Computed values

We ran DFT-r2SCAN on Zn6Sb (P4/mmm) and found that its electron occupation of the 3d subshell per zinc atom is 10, its occupied Zn 3d band center relative to the Fermi level is -7.78 eV, its electron occupation of the 5s subshell per antimony atom is 1.9, its occupied Sb 5s band center relative to the Fermi level is -9.53 eV, its electron occupation of the 5p subshell per antimony atom is 4.4 and its occupied Sb 5p band center relative to the Fermi level is -3.25 eV.
When Hf2TiNiCu2Al3 (Amm2) is calculated with DFT-r2SCAN, the electron occupation of the 5d subshell per hafnium atom is 3.2, the occupied Hf 5d band center relative to the Fermi level is -2.23 eV, the electron occupation of the 3d subshell per titanium atom is 2.8, the occupied Ti 3d band center relative to the Fermi level is -1.53 eV, the electron occupation of the 3d subshell per nickel atom is 8.8 and the occupied Ni 3d band center relative to the Fermi level is -2.53 eV.
We ran r2SCAN+rVV10 on trigonal Br9CaCs3Hg2 (P-3m1) and found that its electron occupation of the 5p subshell per cesium atom is 6.0, its centroid of the occupied Cs 5p PDOS (E_VBM = 0) is -6.81 eV, its electron occupation of the 5d subshell per mercury atom is 10, its centroid of the occupied Hg 5d PDOS (E_VBM = 0) is -5.72 eV, its electron occupation of the 4p subshell per bromine atom is 5.7 and its centroid of the occupied Br 4p PDOS (E_VBM = 0) is -1.34 eV.
When cubic AgInZn4 (F-43m) is calculated with DFT-r2SCAN, the electron occupation of the 4d subshell per silver atom is 9.9, the occupied Ag 4d band center relative to the Fermi level is -5.24 eV, the electron occupation of the 3d subshell per zinc atom is 10, the occupied Zn 3d band center relative to the Fermi level is -8.18 eV, the electron occupation of the 5s subshell per indium atom is 1.6 and the occupied In 5s band center relative to the Fermi level is -5.83 eV.
When tetragonal Co4GaSi3Sr2 (P4mm) is calculated with DFT-r2SCAN, the electron occupation of the 3p subshell per silicon atom is 3.2 and the occupied Si 3p band center relative to the Fermi level is -3.14 eV.
When hexagonal B6NbTi2 (P6/mmm) is calculated with DFT-r2SCAN, the electron occupation of the 3d subshell per titanium atom is 2.9, the occupied Ti 3d band center relative to the Fermi level is -3.51 eV, the electron occupation of the 4d subshell per niobium atom is 4.1, the occupied Nb 4d band center relative to the Fermi level is -4.56 eV, the electron occupation of the 2p subshell per boron atom is 2.5 and the occupied B 2p band center relative to the Fermi level is -5.74 eV.
When monoclinic CeF7Tl3 (Cm) is calculated with DFT-r2SCAN, the electron occupation of the 6s subshell per thallium atom is 1.8, the centroid of the occupied Tl 6s PDOS (E_VBM = 0) is -1.81 eV, the electron occupation of the 6p subshell per thallium atom is 0.4, the centroid of the occupied Tl 6p PDOS (E_VBM = 0) is -2.78 eV, the electron occupation of the 5d subshell per cerium atom is 1.2 and the centroid of the occupied Ce 5d PDOS (E_VBM = 0) is -3.56 eV.
When triclinic C20H15N3O (P-1) is calculated with r2SCAN+rVV10, the electron occupation of the 2p subshell per nitrogen atom is 3.3 and the centroid of the occupied N 2p PDOS (E_VBM = 0) is -4.95 eV.
When orthorhombic AsCs2Cu (Cmcm) is calculated with r2SCAN+rVV10, the electron occupation of the 5p subshell per cesium atom is 5.9, the centroid of the occupied Cs 5p PDOS (E_VBM = 0) is -10.04 eV, the electron occupation of the 3d subshell per copper atom is 9.8, the centroid of the occupied Cu 3d PDOS (E_VBM = 0) is -2.11 eV, the electron occupation of the 4s subshell per arsenic atom is 1.7 and the centroid of the occupied As 4s PDOS (E_VBM = 0) is -9.85 eV.
When monoclinic CrTe4Ti (C2/m) is calculated with r2SCAN+rVV10, the electron occupation of the 5p subshell per tellurium atom is 4.3 and the occupied Te 5p band center relative to the Fermi level is -2.57 eV.
When cubic KNa3O12Pa4 (Im-3) is calculated with DFT-r2SCAN, the electron occupation of the 2p subshell per oxygen atom is 4.7 and the centroid of the occupied O 2p PDOS (E_VBM = 0) is -1.78 eV.
We ran DFT-r2SCAN on ScRh2Zn (P4/mmm) and found that its electron occupation of the 3d subshell per scandium atom is 1.8, its occupied Sc 3d band center relative to the Fermi level is -2.34 eV, its electron occupation of the 4d subshell per rhodium atom is 8.6, its occupied Rh 4d band center relative to the Fermi level is -2.27 eV, its electron occupation of the 3d subshell per zinc atom is 10 and its occupied Zn 3d band center relative to the Fermi level is -6.88 eV.
We ran DFT-r2SCAN on monoclinic Ca2MgO6Pt (P2_1/c) and found that its electron occupation of the 5d subshell per platinum atom is 7.1, its occupied Pt 5d band center relative to the Fermi level is -5.22 eV, its electron occupation of the 2p subshell per oxygen atom is 5.1 and its occupied O 2p band center relative to the Fermi level is -2.54 eV.
We ran DFT-r2SCAN on orthorhombic CaMg14O16Zn (Pmmm) and found that its electron occupation of the 3d subshell per zinc atom is 9.9, its centroid of the occupied Zn 3d PDOS (E_VBM = 0) is -4.65 eV, its electron occupation of the 2p subshell per oxygen atom is 5.5 and its centroid of the occupied O 2p PDOS (E_VBM = 0) is -2.68 eV.
We ran DFT-r2SCAN on tetragonal As2CoZr (P4/nmm) and found that its electron occupation of the 4p subshell per arsenic atom is 3.6 and its occupied As 4p band center relative to the Fermi level is -4.46 eV.
When orthorhombic F2O4V3 (Pmn2_1) is calculated with r2SCAN+U, the electron occupation of the 3d subshell per vanadium atom is 3.0, the centroid of the occupied V 3d PDOS (E_VBM = 0) is -3.26 eV, the electron occupation of the 2p subshell per oxygen atom is 4.9, the centroid of the occupied O 2p PDOS (E_VBM = 0) is -4.60 eV, the electron occupation of the 2p subshell per fluorine atom is 5.6 and the centroid of the occupied F 2p PDOS (E_VBM = 0) is -6.69 eV.